First-principles data

Pt$_{3}$RhSr$_{2}$Si$_{4}$ [P$\bar{4}$m2], neutral Rh self-interstitial ($\mathrm{Rh_{i}}$), 30 atoms per supercell by r2SCAN -> maximum atomic displacement in the host lattice 0.644 Å
Al$_{5}$Zn$_{7}$La [Imm2] by r2SCAN -> formation energy from the elements -0.16 eV atom⁻¹